DFT results

In4N2PAs (space group I-4), +3% biaxial strain in the (001) plane, other dimensions held
functional: PET-OMAD-S (machine-learned potential)
minimum optical phonon frequency ω_min at the Γ point (imaginary modes negative): 77.71 cm-1

LaZr2CoIr (space group Cmcm)
functional: PBEsol
minimum optical phonon frequency ω_min at the Γ point (imaginary modes negative): 33.61 cm-1

Ba3P2O2Se6 (space group P-3m1)
functional: PBEsol
minimum optical phonon frequency ω_min at the Γ point (imaginary modes negative): -37.01 cm-1

ZrNb2Si6 (space group C222)
functional: PBEsol
minimum optical phonon frequency ω_min at the Γ point (imaginary modes negative): 122.3 cm-1
EPC constant λ: 0.232
electronic mean free path ℓ at 300 K: 16.40 nm